Calculated properties

r2SCAN run on Al1 Ni3 Zn2 (P4/mmm) finished: wavelength (dip in reflectance) = 400 nm, reflectance (dip in reflectance) = 31 %
r2SCAN run on Au1 Ni3 Sb4 Sr2 (P-4m2) finished: wavelength (dip in reflectance) = 510 nm, reflectance (dip in reflectance) = 36 %
r2SCAN run on Pd3RhTe6 (R3) finished: wavelength (dip in reflectance) = 650 nm, reflectance (dip in reflectance) = 56 %
r2SCAN run on Al1 Cu6 Zn5 (Cmmm) finished: wavelength (dip in reflectance) = 550 nm, reflectance (dip in reflectance) = 26 %